We ran r2SCAN with spin–orbit coupling on CoGa3 (P42/mnm) (remark: The undoped crystal's own electrons and holes change the coefficient by 10 μV/K or more up to 10²¹ per cm³ at 300 K, up to 10²¹ at 600 K and up to 10²¹ at 900 K, and the second set's often at heavier doping and lower temperature too. Those values, of which some even have their sign reversed, hang on the overlap, and on giving electrons and holes the same relaxation time) and found that its Seebeck coefficient S of the undoped material at room temperature is -5 μV/K, its Seebeck coefficient S of the undoped material at 600 K is -16 μV/K and its Seebeck coefficient S of the undoped material at 900 K is -31 μV/K.
We ran HSE06+D3(BJ) on SbSeS (Cm) and found that its E_f is -0.26 eV atom⁻¹.
We ran DFT (r2SCAN) on cubic ZrCoZnIn (F4̄3m) and found that its In 5s PDOS per atom integrated over occupied states is 1.2, its centroid of the occupied In 5s PDOS (E_F = 0) is -7.21 eV, its In 5p PDOS per atom integrated over occupied states is 2.9 and its centroid of the occupied In 5p PDOS (E_F = 0) is -3.62 eV.
We ran r2SCAN+rVV10 with HSE06 band edges on the rhombohedral RbErS₂(0001)/rhombohedral Bi₂Se₃(0001) interface (remark: 4f levels left out) and found that its VBO (RbErS₂ − Bi₂Se₃) is 0.89 eV.